First-principles data

Q: What does r2SCAN give for Th<sub>3</sub>PN<sub>3</sub> (R-3)?
A: The shortest Th–N distance is 2.37 Å and the shortest Th–P distance is 3.04 Å.

Task: estimate the r2SCAN+rVV10 result for MoTeSe (P-3m1).
Answer: shortest Mo–Se distance 2.55 Å and shortest Mo–Te distance 2.71 Å

Task: estimate the r2SCAN result for Y<sub>3</sub>PtGa<sub>3</sub> (C2/m).
Answer: shortest Pt–Ga distance 2.53 Å, shortest Ga–Ga bond length 2.58 Å, shortest Y–Ga distance 3.02 Å and shortest Y–Pt distance 3.05 Å

Task: estimate the r2SCAN result for Cu2Ag3In4 (C2/m).
Answer: shortest Cu–In distance 2.63 Å, shortest Cu–Ag distance 2.71 Å and shortest Ag–Ag bond length 2.82 Å

Task: estimate the r2SCAN result for Ir<sub>2</sub>NbSi (Cmcm).
Answer: shortest Ir–Si distance 2.38 Å and shortest Nb–Si distance 2.63 Å

Q: What does r2SCAN give for Ca<sub>2</sub>Pt<sub>4</sub>GaSn<sub>3</sub> (P-4m2)?
A: The shortest Pt–Sn distance is 2.60 Å, the shortest Pt–Ga distance is 2.62 Å and the shortest Ca–Pt distance is 3.38 Å.

Q: What does r2SCAN give for V6RuIr5 (P2/m)?
A: The shortest V–Ir distance is 2.63 Å and the shortest V–Ru distance is 2.64 Å.

Task: estimate the r2SCAN+rVV10 result for RbNa<sub>2</sub>InBr<sub>4</sub> (P2/m).
Answer: shortest Na–Br distance 2.97 Å, shortest In–Br distance 3.30 Å and shortest Rb–Br distance 3.34 Å

Q: What does r2SCAN give for KInSiF<sub>6</sub> (P312)?
A: The shortest Si–F distance is 1.70 Å, the shortest K–F distance is 2.58 Å and the shortest In–F distance is 2.82 Å.

Task: estimate the r2SCAN result for ThAs2 (P4/nmm).
Answer: shortest As–As bond length 2.90 Å and shortest Th–As distance 2.99 Å

Q: What does r2SCAN+rVV10 give for SrLaCuSe<sub>3</sub> (Pnma)?
A: The shortest Cu–Se distance is 2.43 Å, the shortest La–Se distance is 3.06 Å and the shortest Sr–Se distance is 3.08 Å.

Task: estimate the r2SCAN+rVV10 result for FrAlS<sub>3</sub> (P2<sub>1</sub>/c).
Answer: shortest S–S bond length 2.11 Å, shortest Al–S distance 2.23 Å and shortest Fr–S distance 3.62 Å

Task: estimate the r2SCAN+rVV10 result for CsUTe<sub>2</sub> (P6<sub>3</sub>/mmc).
Answer: shortest U–Te distance 3.20 Å and shortest Cs–Te distance 3.79 Å

Task: estimate the r2SCAN result for PdCuAu<sub>5</sub> (Cmmm).
Answer: shortest Pd–Au distance 2.77 Å, shortest Au–Au bond length 2.80 Å and shortest Cu–Au distance 2.80 Å

Q: What does r2SCAN give for Li2CuTaS4 (Pmn21)?
A: The shortest Ta–S distance is 2.28 Å, the shortest Cu–S distance is 2.30 Å and the shortest Li–S distance is 2.44 Å.

Task: estimate the r2SCAN result for V<sub>3</sub>Rh<sub>2</sub>Ir (Cmmm).
Answer: shortest V–Ir distance 2.65 Å and shortest V–Rh distance 2.65 Å

Task: estimate the r2SCAN result for SrRu<sub>2</sub>IrGa<sub>4</sub> (R-3m).
Answer: shortest Ir–Ga distance 2.54 Å, shortest Ru–Ga distance 2.56 Å and shortest Sr–Ga distance 3.21 Å

Q: What does r2SCAN+rVV10 give for ordered Rb<sub>0.5</sub>Li<sub>0.5</sub>Cl (Cmcm)?
A: The shortest Li–Cl distance is 2.32 Å and the shortest Rb–Cl distance is 3.28 Å.

Task: estimate the r2SCAN result for Sr3ZrSi2O9 (P21/c).
Answer: shortest Si–O distance 1.61 Å, shortest Zr–O distance 1.98 Å and shortest Sr–O distance 2.46 Å

Task: estimate the r2SCAN result for Y3Ga2Ge2 (C2/m).
Answer: shortest Ga–Ga bond length 2.47 Å, shortest Ga–Ge distance 2.47 Å, shortest Y–Ge distance 2.97 Å and shortest Y–Ga distance 3.02 Å

Q: What does r2SCAN give for LaRhP<sub>2</sub> (R-3m)?
A: The shortest Rh–P distance is 2.47 Å and the shortest La–P distance is 2.92 Å.

Task: estimate the r2SCAN+U result for Ba<sub>2</sub>La<sub>3</sub>Cr<sub>3</sub>Ti<sub>2</sub>O<sub>15</sub> (Cmmm).
Answer: shortest Ti–O distance 1.94 Å, shortest Cr–O distance 1.95 Å, shortest La–O distance 2.62 Å and shortest Ba–O distance 2.79 Å